DFT results

compound	space group	system	method	remark	result	measured
Pt5Ge	C2/m	-	r²SCAN	-	real part of the dielectric function at 633 nm -10; dielectric loss factor ε″ at 633 nm wavelength 26	-
CoLa2O5	P1	-	r²SCAN+U	-	La 5d orbital occupancy per atom 1.1; centroid of the occupied La 5d PDOS (E_VBM = 0) -2.38 eV; La 4f orbital occupancy per atom 0.2; centroid of the occupied La 4f PDOS (E_VBM = 0) -1.38 eV; Co 3d orbital occupancy per atom 6.8; centroid of the occupied Co 3d PDOS (E_VBM = 0) -4.45 eV	-
ZnAuPt2	R-3m	-	r²SCAN	-	electronic density of states at the Fermi level N(EF) 0.43 per eV per atom	-
MgCd4Se5	I-4	-	r²SCAN+rVV10	-	energy above the ground-state hull 6 meV/atom; cohesive energy of the solid 2.93 eV per atom; density 5.17 g/cm³	-
V2HfMnO6	P1	-	r²SCAN+U	-	size of the Hf NMR quadrupolar coupling CQ 1557 MHz; Hf NQR frequency ν_NQR (highest line) 333 MHz	-
Ba2NiP2O8	P21/c	-	r²SCAN+U	-	net magnetization 0.00 μ_B/atom	-
TiScSr2O6	C2/m	-	r²SCAN	-	EFG Vzz (Sr) -1.44 ×10²¹ V/m²; electric field gradient asymmetry η at the strontium nucleus 0.39; size of the Sr NMR quadrupolar coupling CQ 10.6 MHz; Sr NQR frequency ν_NQR (highest line) 1.75 MHz; EFG Vzz (Sc) -0.27 ×10²¹ V/m²; electric field gradient asymmetry η at the scandium nucleus 0.41	-
amorphous Ta2O5-doped HfO2 (12.4 mol% Ta2O5)	-	-	r²SCAN+rVV10	a learned potential made the glass	density 9.02 g/cm³	-
ZrHSeCl	R3m	-	r²SCAN+rVV10	-	size of the Cl NMR quadrupolar coupling CQ 2.52 MHz; Cl NQR frequency ν_NQR (highest line) 1.26 MHz	-
Ni2CuIn	I4/mmm	-	r²SCAN	-	shortest Ni–Cu bond length 2.59 Å; shortest Ni–In bond length 2.59 Å	-
InMg2CuSe4	Cm	-	HSE06 + SOC	-	undoped electrical conductivity over relaxation time along the best-conducting direction at 600 K 0.00038 ×10¹⁸ per Ω m s; undoped electrical conductivity over relaxation time along the best-conducting direction at 900 K 0.018 ×10¹⁸ per Ω m s; σ2/τ (undoped, 600 K) 0.00030 ×10¹⁸ per Ω m s; σ2/τ (undoped, 900 K) 0.015 ×10¹⁸ per Ω m s; σ/τ (no doping, third principal direction, T = 600 K) 0.00017 ×10¹⁸ per Ω m s; σ/τ (no doping, third principal direction, T = 900 K) 0.0080 ×10¹⁸ per Ω m s	-
NpRb2Br4Cl2	C2/m	-	r²SCAN+U	-	shortest Np–Cl bond length 2.59 Å; shortest Np–Br bond length 2.78 Å; shortest Rb–Cl bond length 3.37 Å	-
NH4CsF2	Pnma	-	HSE06	-	computed smallest direct band-gap energy Eg,dir 7.86 eV; computed Eg (with SOC) 7.71 eV	-
Al4CuCa	Cmcm	-	r²SCAN	-	Cu 3d orbital occupancy per atom 9.7; band center ε_3d − EF of occupied Cu states -4.36 eV; Al 3p orbital occupancy per atom 2.4; band center ε_3p − EF of occupied Al states -3.38 eV	-
VZrHfN2	R3m	on the lattice of HfZrNbN2	r²SCAN	-	room-temperature resistivity 60.4 μΩ-cm	-
Au4RhMg2	I4/mmm	-	r²SCAN	-	CIELAB lightness L* 79; colour parameter a* 5; CIELAB b* -3; chroma (C*ab) 6	-
PbHg2ZnTe4	P3m1	-	v2-sregTM	-	computed direct gap Eg,dir 0.375 eV	-
dimagnesium carbide	Fm-3m	point defect V_{Mg}, in the growth that favours it most	r²SCAN with HSE06 band edges	-	midgap formation energy 1.66 eV	-
Cr3CoP4	Pm	-	r²SCAN	-	cobalt site moment 0.58 μB	-
Y5SbS5	C2/m	-	r²SCAN+rVV10	-	elastic stiffness constant C11 134 GPa; elastic stiffness constant C12 21.5 GPa; elastic stiffness constant C13 45.2 GPa; elastic stiffness constant C22 190 GPa; elastic stiffness constant C23 23.7 GPa; elastic stiffness constant C33 153 GPa	-
SrNiGe3	I4mm	-	vdW-DF3-opt2	-	average volume per atom 18.9 A^3/atom	-
Ruddlesden-Popper barium orthostannate	I4/mmm	+0.8% biaxial strain in the (001) plane	r²SCAN	-	lattice parameter a 4.192 Å; lattice parameter c 13.24 Å; density 6.530 g/cm³; mean distance to the closest neighbouring atom 2.233 Å; distance from oxygen to the closest atom in its first coordination shell 2.058 Å; longest O bond length in the first coordination shell 2.096 Å	Ba2SnO4 (I4/mmm): density 6.4 g/cm³ (nanostructure, experimental, nanocrystalline powder, hydrostatic in toluene); unstrained Ba2SnO4 (I4/mmm): a = 4.13, c = 13.27 Å
C11H12ClNO4S	P-1	-	r²SCAN+rVV10	-	average volume per atom 9.6 A^3/atom	-
SrMg6InGa	P4mm	-	BLYP	-	density of states within about 0.4 eV of the Fermi energy 0.424 states/eV per atom; frequency of the highest optical mode at Γ in the computed cell 237.6 1/cm; ΔH_mix relative to SrMg6Ga2 (P4/mmm) and SrMg6In2 (P4/mmm) 1.068 meV/atom	-
film of tetragonal VNi3(112) on hexagonal AuSn(0001)	-	-	r²SCAN+rVV10	-	ideal work of separation (W_sep) 2.59 J/m^2; shortest film–substrate distance 2.47 Å; ΔΦ (VNi3 relative to AuSn) 0.778 eV	-
Ge2PtSe2Te2	-	Ga substituting for Ge in a sheet, 1 in 10	r²SCAN	doubtful	total magnetization of the cell 0.496 μB; largest local magnetic moment (spin contribution) 0.049 μB	-
AlAgCaF6	P-31c	n-type conduction	r²SCAN + SOC	-	absolute Seebeck coefficient S(T = 900 K) at doping level N = 1e+18 cm⁻³ -574 μV/K; absolute Seebeck coefficient S(T = 900 K) at doping level N = 1e+19 cm⁻³ -377 μV/K; absolute Seebeck coefficient S(T = 900 K) at doping level N = 1e+20 cm⁻³ -191 μV/K	-
Rh4ZnSi2	P4/mmm	-	phonons alone in r²SCAN, at 300 K	-	electronic mean free path ℓ at T = 300 K calculated with r²SCAN 23.5 nm	-
ordered TaIrSn0.5Si0.5	Pm	-	r²SCAN	-	electron effective mass for density of states calculations 0.59 m_0; effective density of states in the conduction band at 300 K 1.2e+19 per cm³; E_CB2 − E_CB1 0.00 eV; mh* 0.85 m_0; hole DOS effective mass 1.5 m_0; valence-band effective DOS at 300 K 4.7e+19 per cm³	-
SnNbRh2	I4/mmm	-	r²SCAN	-	modulus of the Rh atomic spin moment with SO coupling 0.16 μB; modulus of the Nb atomic spin moment with SO coupling 0.20 μB; net spin moment with SOC 0.57 μB per formula unit	-
FeBi2PbO6	R3	R3 order with 29% unlike pairs	r²SCAN	-	density 8.902 g/cm³; mean distance to the closest neighbouring atom 2.109 Å; lattice parameter a 5.837 Å; lattice parameter c 29.48 Å	-
yttrium niobate	P2/c	-	r²SCAN	-	one-dimensional r.m.s. amplitude of vibration of yttrium atoms at 0 K 0.034 Å; one-dimensional r.m.s. amplitude of vibration of niobium atoms at 0 K 0.032 Å; one-dimensional r.m.s. amplitude of vibration of oxygen atoms at 0 K 0.055 Å	-